DFT results

When Y5Gd11O24 (C2) is calculated with DFT (r2SCAN), the Gd 5d electron count per atom (filled states) is 1.2, the centre of gravity of the occupied Gd 5d states with respect to the top of the valence band is -2.03 eV, the Gd 4f electron count per atom (filled states) is 7.1, the centre of gravity of the occupied Gd 4f states with respect to the top of the valence band is -1.84 eV, the Y 4d electron count per atom (filled states) is 1.2 and the centre of gravity of the occupied Y 4d states with respect to the top of the valence band is -2.04 eV.
When Co5Nb3B2 (P4/mbm) is calculated with DFT (r2SCAN), the Nb 4d electron count per atom (filled states) is 4.3, the occupied Nb 4d band center relative to the Fermi level is -2.75 eV, the Co 3d electron count per atom (filled states) is 7.7, the occupied Co 3d band center relative to the Fermi level is -2.54 eV, the B 2p electron count per atom (filled states) is 2.8 and the occupied B 2p band center relative to the Fermi level is -4.33 eV.
We ran DFT (r2SCAN) on Sc6C2O3N (C2/m) and found that its Sc 3d electron count per atom (filled states) is 1.6, its occupied Sc 3d band center relative to the Fermi level is -3.83 eV, its C 2p electron count per atom (filled states) is 3.5, its occupied C 2p band center relative to the Fermi level is -2.55 eV, its O 2p electron count per atom (filled states) is 5.0 and its occupied O 2p band center relative to the Fermi level is -6.09 eV.
We ran DFT (r2SCAN) on CaZnOS (Pnma) and found that its Zn 3d electron count per atom (filled states) is 9.9, its centre of gravity of the occupied Zn 3d states with respect to the top of the valence band is -5.33 eV, its O 2p electron count per atom (filled states) is 5.4, its centre of gravity of the occupied O 2p states with respect to the top of the valence band is -2.30 eV, its S 3p electron count per atom (filled states) is 5.4 and its centre of gravity of the occupied S 3p states with respect to the top of the valence band is -1.84 eV.
We ran r²SCAN+rVV10 on SiOCl2 (P-1) and found that its Si 3p electron count per atom (filled states) is 1.0, its centre of gravity of the occupied Si 3p states with respect to the top of the valence band is -4.00 eV, its O 2p electron count per atom (filled states) is 5.1, its centre of gravity of the occupied O 2p states with respect to the top of the valence band is -3.37 eV, its Cl 3p electron count per atom (filled states) is 5.3 and its centre of gravity of the occupied Cl 3p states with respect to the top of the valence band is -1.47 eV.
When In2MnBaI6 (R3) is calculated with r²SCAN+U+rVV10, the In 5p electron count per atom (filled states) is 1.0, the I 5p electron count per atom (filled states) is 5.5 and the centre of gravity of the occupied I 5p states with respect to the top of the valence band is -1.97 eV.
When C22H18N4O6 (P-1) is calculated with r²SCAN+rVV10, the C 2p electron count per atom (filled states) is 2.6, the centre of gravity of the occupied C 2p states with respect to the top of the valence band is -5.09 eV, the H 1s electron count per atom (filled states) is 0.6, the centre of gravity of the occupied H 1s states with respect to the top of the valence band is -6.25 eV, the O 2p electron count per atom (filled states) is 4.6 and the centre of gravity of the occupied O 2p states with respect to the top of the valence band is -3.37 eV.
We ran DFT (r2SCAN) on SnZn2BaGe (I4mm) and found that its Ba 5p electron count per atom (filled states) is 6.0, its occupied Ba 5p band center relative to the Fermi level is -14.00 eV, its Zn 3d electron count per atom (filled states) is 10, its occupied Zn 3d band center relative to the Fermi level is -7.70 eV, its Sn 5s electron count per atom (filled states) is 1.6 and its occupied Sn 5s band center relative to the Fermi level is -7.72 eV.
We ran DFT (r2SCAN) on ZnCo2Fe (P4/mmm) and found that its Fe 3d electron count per atom (filled states) is 6.7, its occupied Fe 3d band center relative to the Fermi level is -2.97 eV, its Co 3d electron count per atom (filled states) is 7.9, its occupied Co 3d band center relative to the Fermi level is -2.04 eV, its Zn 3d electron count per atom (filled states) is 10 and its occupied Zn 3d band center relative to the Fermi level is -7.23 eV.
When LiAg5Cl8 (I-4) is calculated with DFT (r2SCAN), the Ag 4d electron count per atom (filled states) is 9.7, the occupied Ag 4d band center relative to the Fermi level is -2.58 eV, the Cl 3p electron count per atom (filled states) is 5.6 and the occupied Cl 3p band center relative to the Fermi level is -2.81 eV.
We ran DFT (r2SCAN) on Sn4Au3Ba (P4/mmm) and found that its Ba 5p electron count per atom (filled states) is 6.0, its occupied Ba 5p band center relative to the Fermi level is -13.94 eV, its Au 5d electron count per atom (filled states) is 9.6, its occupied Au 5d band center relative to the Fermi level is -5.00 eV, its Sn 5s electron count per atom (filled states) is 1.7 and its occupied Sn 5s band center relative to the Fermi level is -7.16 eV.
We ran DFT (r2SCAN) on CsH3FPO4 (Pbca) and found that its O 2p electron count per atom (filled states) is 5.0, its centre of gravity of the occupied O 2p states with respect to the top of the valence band is -2.54 eV, its F 2p electron count per atom (filled states) is 5.7 and its centre of gravity of the occupied F 2p states with respect to the top of the valence band is -2.51 eV.
When TaZr3Hf3N8 (R-3m) is calculated with DFT (r2SCAN), the Hf 5d electron count per atom (filled states) is 2.2, the occupied Hf 5d band center relative to the Fermi level is -4.85 eV, the Zr 4d electron count per atom (filled states) is 2.4, the occupied Zr 4d band center relative to the Fermi level is -4.24 eV, the Ta 5d electron count per atom (filled states) is 2.8 and the occupied Ta 5d band center relative to the Fermi level is -5.41 eV.
We ran DFT (r2SCAN) on Y2NiSn3 (Cm) and found that its Y 4d electron count per atom (filled states) is 2.2, its occupied Y 4d band center relative to the Fermi level is -2.13 eV, its Ni 3d electron count per atom (filled states) is 8.9, its occupied Ni 3d band center relative to the Fermi level is -1.87 eV, its Sn 5s electron count per atom (filled states) is 1.4 and its occupied Sn 5s band center relative to the Fermi level is -7.70 eV.
When GdKTe2O8 (Cmcm) is calculated with DFT (r2SCAN), the Te 5s electron count per atom (filled states) is 0.7, the centre of gravity of the occupied Te 5s states with respect to the top of the valence band is -9.71 eV, the Te 5p electron count per atom (filled states) is 1.3, the centre of gravity of the occupied Te 5p states with respect to the top of the valence band is -5.53 eV, the O 2p electron count per atom (filled states) is 5.0 and the centre of gravity of the occupied O 2p states with respect to the top of the valence band is -2.49 eV.
When Cd6Ba11Sb12 (C2/m) is calculated with r²SCAN+rVV10, the Sb 5p electron count per atom (filled states) is 4.7 and the centre of gravity of the occupied Sb 5p states with respect to the top of the valence band is -1.67 eV.